Q: What does RPBE give for the (001) surface plane of ReIr3Pt2 [P2/m, no. 10]?
A: The adsorption energy of CO by RPBE is -0.97 eV.